- Cs4ZnS3 (No. 14): r2SCAN+rVV10 unit cell volume (Z = 4) 1213 Å³
- CaFeF5 (No. 14): r2SCAN unit cell volume 396.5 Å³, number of formula units Z 4, volume per atom 14.16 Å³
- Ge2Si3 (No. 160): PBEsol cell volume (hexagonal axes) 630.0 Å³, number of formula units Z 6
- Ti3WSb2O12 (No. 167): HSE06 unit cell volume (hexagonal axes, 108 atoms) 1595 Å³
- Nb4MoW3B4 (No. 8): r2SCAN volume of the unit cell (24 atoms) 310.0 Å³
- LuScO3 (P2/m): SevenNet-0 (machine-learned potential) volume of the conventional unit cell 120.2 Å³, number of atoms in the cell 10
- huntite-type yttrium gallium borate (No. 155): r2SCAN+rVV10 unit-cell volume (hexagonal axes) 570.6 Å³, number of formula units Z 3
- Cr2ZnGe (No. 63): r2SCAN cell volume V 233.8 Å³, number of atoms in the cell 16, volume per atom 14.61 Å³
- CsCdP (P4/nmm): PET-OMat-S+D3(BJ) (machine-learned potential) unit cell volume 173.8 Å³, number of atoms in the cell 6
- Tl4AgBr3I2 (No. 12): PBEsol unit cell volume 685.4 Å³, number of atoms in the cell 20
- diamond-cubic germanium (No. 227): PBE cell volume V 191.0 Å³, number of atoms in the cell 8
- Ba5Cd (No. 12): PET-OMat-S (machine-learned potential) cell volume (12 atoms) 663.7 Å³, volume per atom 55.31 Å³
- W3Ag (No. 65): PBEsol cell volume V (Z = 2) 127.3 Å³
- ZrSiC2 (P63mc): r2SCAN cell volume V (Z = 2) 107.1 Å³
- Cd2Zn3Se5 (No. 160): Stillinger-Weber (force field) unit-cell volume (hexagonal axes, 30 atoms) 738.2 Å³, volume per atom 24.61 Å³
- PdNiSi2 (Pmm2): optB88-vdW volume of the unit cell 53.31 Å³, number of formula units Z 1, volume per atom 13.33 Å³
- Ba2Zn4AlGaSn2 (No. 38): PBEsol unit cell volume (20 atoms) 462.6 Å³, volume per atom 23.13 Å³
- Pd4Pt5In2Sn (No. 123): r2SCAN conventional cell volume 193.3 Å³, number of formula units Z 1
- HfNbN2 (No. 164): r2SCAN volume of the conventional unit cell (8 atoms) 88.95 Å³, volume per atom 11.12 Å³
- Y3CoTe (P21/m): r2SCAN volume of the conventional unit cell 260.2 Å³, number of formula units Z 2
- Nb5Te4 (I4/m): r2SCAN+rVV10 conventional cell volume 393.3 Å³, number of formula units Z 2
- Ag2SbScSe4 (No. 40): PBEsol cell volume V 887.9 Å³, number of atoms in the cell 32
- Pb3SnSTe3 (No. 123): PBEsol unit cell volume 247.7 Å³, number of atoms in the cell 8
- β-NiZn (Pm-3m): revTPSS unit cell volume (Z = 1) 22.34 Å³
- Y2ScIn3Al2N8 (Pm): PBEsol cell volume V 188.4 Å³, number of atoms in the cell 16
- Y4Au3Zn (No. 123): PBEsol volume of the conventional unit cell (Z = 1) 177.8 Å³
- RuVSe (F-43m): PBE unit cell volume 200.0 Å³, number of atoms in the cell 12, volume per atom 16.67 Å³
- HfCuAl (No. 71): r2SCAN conventional cell volume 195.7 Å³, number of formula units Z 4, volume per atom 16.31 Å³
- Ti3Ag2Al (No. 123): EAM (force field) volume of the conventional unit cell (6 atoms) 105.7 Å³
- KTO (No. 99): PBEsol unit cell volume 63.51 Å³, number of atoms in the cell 5
- Be3MnCoZn3 (No. 115): LDA conventional cell volume 81.98 Å³, number of atoms in the cell 8, volume per atom 10.25 Å³
- Mn2Zn3Sb4 (No. 164): r2SCAN+rVV10 unit cell volume 197.0 Å³, number of formula units Z 1